Calculated properties

Calculations on MnGaAlSe₄ (I-4) (at a temperature of 300 K) with r2SCAN+rVV10 yield a κ_lat of 6.6 W/(m K), an isotopically pure κph of 6.7 W/(m K), a lattice contribution to the thermal conductivity with 100 nm grains of 3.5 W/(m K), a phonon thermal diffusivity of 4.2 mm²/s, a CV of 1.56 MJ/(m³ K) and a heat-capacity-weighted phonon–phonon linewidth in per cent of frequency of 0.91.
Calculations on Co₃Sb₄O₆F₆ (R3) (at a temperature of 300 K) with r2SCAN+U yield a κ_lat of 1.4 W/(m K), an isotopically pure κph of 1.4 W/(m K), a lattice contribution to the thermal conductivity with 100 nm grains of 1.3 W/(m K), a phonon thermal diffusivity of 0.57 mm²/s, a CV of 2.42 MJ/(m³ K) and a heat-capacity-weighted phonon–phonon linewidth in per cent of frequency of 3.9.
Calculations on CsSnS₃ (P-1) (at a temperature of 300 K) with r2SCAN+rVV10 yield a κL along a of 1.9 W/(m K), a b-axis lattice thermal conductivity of 0.69 W/(m K) and a c-axis lattice thermal conductivity of 1.2 W/(m K).
With DFT-r2SCAN, we obtain for hafnium germanate (I4₁/amd) (at a temperature of 300 K) a κL along a of 12 W/(m K), a b-axis lattice thermal conductivity of 12 W/(m K) and a c-axis lattice thermal conductivity of 14 W/(m K).